Calculated properties

Calculations on the (112̄0) surface of Ti₄AlSiN₂ (P6̄m2, No. 187) (5.9 Å film) with HSE12s yield an E_vac − EF of 3.49 eV.
With r2SCAN+rVV10, we obtain for amorphous hafnium silicon lanthanum oxide (Hf₀.₅Si₀.₂₉La₀.₂₁O₁.₈₉₅) (remark: a learned potential made the glass) a mass density ρm of 6.71 g/cc.
Calculations on LaAgCdSb₂ (P3m1, No. 156) with DFT-r2SCAN yield a me* of 0.31 m₀.
Calculations on the (011̄2) surface of Ti₃Mn₂Rh (P3̄m1, No. 164) with DFT-r2SCAN yield a surface energy σ of 2.21 J m-2.
With r2SCAN+U+rVV10, we obtain for CsTlFeBr₄ (P2₁/m, No. 11) an E_above_hull of 39 meV atom⁻¹, a crystallographic density Dx of 4.91 g/cc and an E_form (SOC) of -1.198 eV atom⁻¹.
With r2SCAN+SOC, we obtain for the (11-20) surface of RbMgIrCl6 (P312) (6.3 Å film) (remark: doubtful: it includes the strain energy of another functional's geometry) a surface energy σ of 0.37 J m-2.
With HSE06 with spin–orbit coupling, we obtain for hole transport in Ca₄P₂O (I4/mmm, No. 139) a Seebeck coefficient α for a doping density of 1e+18/cm³ at 300 K of 521 uV/K, a Seebeck coefficient α for a doping density of 1e+19/cm³ at 300 K of 327 uV/K, a Seebeck coefficient α for a doping density of 1e+20/cm³ at 300 K of 161 uV/K and a Seebeck coefficient α for a doping density of 1e+21/cm³ at 300 K of 57 uV/K.
Calculations on KNaS₂O₇ (P1̄, No. 2) with DFT-r2SCAN yield a vib. free energy (50 K) of 87 meV atom⁻¹, a vib. free energy (100 K) of 85 meV atom⁻¹, a vib. free energy (200 K) of 73 meV atom⁻¹, a vib. free energy (298 K) of 54 meV atom⁻¹, a vib. free energy (600 K) of -35 meV atom⁻¹ and a vib. free energy (1000 K) of -205 meV atom⁻¹.
With r2SCAN+U, we obtain for NiTi₄(PO₄)₆ (R3̄, No. 148) an average net Bader charge per Ni atom of 1.45 e, an average net Bader charge per Ti atom of 2.51 e, an average net Bader charge per P atom of 3.91 e and an average net Bader charge per O atom of -1.46 e.
With DFT-r2SCAN, we obtain for CoSn-type RhPb a rhodium 4d density of states at the Fermi energy per eV per rhodium atom of 0.30, a lead 6s density of states at the Fermi energy per eV per lead atom of 0.031 and a lead 6p density of states at the Fermi energy per eV per lead atom of 0.28.
Calculations on Zr₂Ni₂Ga (P4/mbm, No. 127) with DFT-r2SCAN yield a real part of the dielectric function at 633 nm of 4.1 and a dielectric loss factor ε″ at 633 nm wavelength of 20.
Calculations on Gd(SeO₃)F (P1̄, No. 2) with DFT-r2SCAN yield an electron mass 7° off the [111] direction of 4.7 m₀, an electron mass 25° off the [11̄0] direction of 21 m₀ and an electron mass 6° off the [111̄] direction of 30 m₀.
Calculations on La₄AuAl₁₂ (Im3̄m, No. 229) with DFT-r2SCAN yield an Im ε_inter at ħω = 0.5 eV of 72, an Im ε_inter at ħω = 0.75 eV of 44, an Im ε_inter at ħω = 1 eV of 46, an Im ε_inter at ħω = 1.25 eV of 38, an Im ε_inter at ħω = 1.5 eV of 33 and an Im ε_inter at ħω = 2 eV of 29.
With DFT-r2SCAN, we obtain for Mn₄Fe₅ (I4/mmm, No. 139) an enthalpy of formation of 0.10 eV atom⁻¹.
Calculations on ordered In₀.₈Al₀.₂P₀.₈As₀.₂ (I4̄m2, No. 119) (at 1 GPa) with DFT-PBEsol yield a lowest optical phonon frequency at Γ (imaginary shown as negative) of 45.27 1/cm.
Calculations on conduction electrons in AgHg₂InS₄ (Cm, No. 8) with HSE06 with spin–orbit coupling yield a Seebeck coefficient α for a doping density of 1e+18/cm³ at 300 K of -217 uV/K, a Seebeck coefficient α for a doping density of 1e+19/cm³ at 300 K of -72 uV/K and a Seebeck coefficient α for a doping density of 1e+20/cm³ at 300 K of -22 uV/K.
With r2SCAN+rVV10, we obtain for Y15Bi4Mg5AsSe15 (P4/mmm) a crystallographic density Dx of 5.84 g/cc, an E_compound − E_competing phases of 130 meV atom⁻¹, a crystal binding energy relative to isolated atoms of 4.81 eV atom⁻¹ and a density of states at the Fermi energy of 0.34 per eV per atom.
Calculations on CsRbTe (P4/nmm, No. 129) with DFT-r2SCAN yield a lowest optical phonon frequency at Γ (imaginary shown as negative) of 40.55 1/cm, an average ε∞ of 3.258, a long-wavelength index of refraction (isotropic average) of 1.805 and a refractive index difference ne − no of 0.003.
With DFT-r2SCAN, we obtain for CaScHfIr₂ (I4̄m2, No. 119) a number of 3d electrons per scandium atom in filled states of 1.9, a barycentre of the filled part of the Sc 3d band referenced to the Fermi energy of -2.24 eV, a number of 5d electrons per hafnium atom in filled states of 3.0, a barycentre of the filled part of the Hf 5d band referenced to the Fermi energy of -2.46 eV, a number of 5d electrons per iridium atom in filled states of 8.2 and a barycentre of the filled part of the Ir 5d band referenced to the Fermi energy of -2.80 eV.
Calculations on GeSi₅ (P3m1, No. 156) with revTPSS yield an enthalpy of formation of 0.01 eV atom⁻¹.
Calculations on Y₂IrSi₂ (P4/mbm, No. 127) with DFT-r2SCAN yield a reflectivity (450 nm) of 47 %, a reflectivity (550 nm) of 42 %, a reflectivity (633 nm) of 42 % and a reflectivity (650 nm) of 42 %.
Calculations on Ba₆Te₅Se (C2/m, No. 12) (at 300 K) with r2SCAN+rVV10 yield a 50% thermal conductivity accumulation frequency at 100 nm grain size of 50 1/cm and a 90% thermal conductivity accumulation frequency at 100 nm grain size of 85 1/cm.
Calculations on Rb5HCl4 (Immm) with r2SCAN+rVV10 yield a me*[010] of 0.55 m₀, an effective mass of electrons along the crystallographic a axis of 0.56 m₀ and a me* along c of 4.0 m₀.
Calculations on CaCu5P2 (Immm) with DFT-r2SCAN yield a G of 50.7 GPa, a Young's modulus E of 132 GPa, a transverse contraction ratio of 0.31, a crystallographic density Dx of 6.11 g/cc, a bulk modulus under hydrostatic loading of 113 GPa and a universal anisotropy factor AU of 0.80.